compound & symmetry & theory & Ni 3d PDOS at E$_{F}$ (states/eV/Ni atom) & Pt 5d PDOS at E$_{F}$ (states/eV/Pt atom) & B 2p PDOS at E$_{F}$ (states/eV/B atom) \\
\hline
Ni$_{8}$PtB$_{2}$ & C2/m & r2SCAN meta-GGA & 0.87 & 1.00 & 0.11 \\